First-principles data

According to HSE06+SOC, hole carriers in rhombohedral ScCuTe<sub>2</sub> (R3m, No. 160) has a (PF/τ)_max (300 K) of 4.3 ×10¹⁰ W/(m K² s), a (PF/τ)_max (600 K) of 12 ×10¹⁰ W/(m K² s) and a (PF/τ)_max (900 K) of 20 ×10¹⁰ W/(m K² s).

At the r2SCAN+rVV10 level, rhombohedral Sn<sub>3</sub>EuCs<sub>4</sub>Se<sub>9</sub> (R3, No. 146) shows a fully spin-polarised energy range at the top of the valence band of 1.91 eV and an energy of the other spin channel's band edge above the conduction band minimum of 0.01 eV.

According to r2SCAN+rVV10, trigonal PtPdLa<sub>3</sub>KTe<sub>3</sub> (P-3m1, No. 164) has a volume of 32.0 Å³ per atom.

According to r²SCAN, tetragonal Ga<sub>9</sub>AgY<sub>2</sub> (P4/mmm, No. 123) has a density of states at the Fermi level of 0.26 per eV per atom.

At the r²SCAN level, cadmium replacing calcium (Cd<sub>Ca</sub>) (site 3 of 3) in 5H-AlCaSi (1 out of 15) shows an electronic DOS in a window of about ±0.4 eV centered on the Fermi energy of 0.311 states/eV per atom.

According to r²SCAN, trigonal V<sub>2</sub>O<sub>2</sub>CN<sub>2</sub> (P-3m1, No. 164) has an rms displacement of N along c at 298 K of 0.066 Å and a u<sub>rms</sub>,⊥c(N, 298 K) of 0.100 Å.

At the HSE06 level, orthorhombic GaMnRbF<sub>6</sub> (Pnma, No. 62) shows a calculated minimum direct energy gap of 4.74 eV and a calculated energy gap including spin-orbit interaction of 4.69 eV.

At the r²SCAN level, tetragonal Pt<sub>7</sub>MnSb<sub>2</sub> (I4/mmm, No. 139) shows a size of the spin moment per manganese atom with spin-orbit interaction included of 4.13 μ_B.

According to r2SCAN with HSE06 band edges, oxygen replacing nitrogen (O<sub>N</sub>) in tetragonal ZrBaN<sub>2</sub> (P4/nmm, No. 129) (2c site at fractional coordinates (0.25, 0.25, 0.68), growth optimized for forming this defect) has a defect formation energy ΔH<sub>D</sub>,q (q = +1, E<sub>F</sub> = E<sub>V</sub>) of -1.88 eV and a defect formation energy ΔH<sub>D</sub>,q (q = 0, E<sub>F</sub> = E<sub>V</sub>) of 0.18 eV.

At the HSE06+BSE level, tetragonal SrSO<sub>4</sub> (I4<sub>1</sub>/amd, No. 141) (keeping the CaSO<sub>4</sub> lattice) shows an electron–hole binding energy of the lowest direct excitonic state of 1.174 eV and a RI at 589 nm (incl. excitons) of 1.730. In the lab, unstrained SrSO4 (celestine) shows a refractive index of 1.624 (at 589 nm, orthorhombic).

At the r2SCAN with HSE06 band edges level, a vacant gold site (Va<sub>Au</sub>) in tetragonal Au<sub>2</sub>SrO<sub>4</sub> (I4<sub>1</sub>/a, No. 88) (chemical potential limit: equilibrium with host decomposition phases) shows a defect formation energy ΔH<sub>D</sub>,q (q = +3, E<sub>F</sub> = E<sub>V</sub>) of 3.85 eV, a defect formation energy ΔH<sub>D</sub>,q (q = +1, E<sub>F</sub> = E<sub>V</sub>) of 3.37 eV, a defect formation energy ΔH<sub>D</sub>,q (q = 0, E<sub>F</sub> = E<sub>V</sub>) of 4.27 eV, a defect formation energy ΔH<sub>D</sub>,q (q = -1, E<sub>F</sub> = E<sub>V</sub>) of 5.99 eV, a defect formation energy ΔH<sub>D</sub>,q (q = -2, E<sub>F</sub> = E<sub>V</sub>) of 8.14 eV and a defect formation energy ΔH<sub>D</sub>,q (q = -3, E<sub>F</sub> = E<sub>V</sub>) of 10.74 eV.

At the r2SCAN+SOC level, tetragonal Pt<sub>12</sub>RhNi<sub>3</sub> (P4/mmm, No. 123) shows a net spin magnetization of 0.38 T.

At the PBEsol level, CrFeIr6 (P4/mmm) (1 + 1 superlattice) shows a volume of 13.5 Å³ per atom.

At the r2SCAN+rVV10 level, Hf-W-O glass (cation ratio Hf:W = 72:28) (remark: a learned potential made the glass) shows a harmonic specific heat at 500 K of 0.333 J g⁻¹ K⁻¹ and a harmonic specific heat at 600 K of 0.345 J g⁻¹ K⁻¹.

According to r²SCAN, V2MnSi (Ama2) has a G of 136 GPa, a Young's modulus of elasticity of 312 GPa, a Poisson ratio (ν) of 0.15, a ρ<sub>calc</sub> of 6.34 g/cm³, an incompressibility K of 150 GPa and a universal elastic anisotropy index of 0.06.

At the r²SCAN level, tetragonal In<sub>4</sub>GeS<sub>3</sub> (I4/mmm, No. 139) shows a volume of 22.1 Å³ per atom.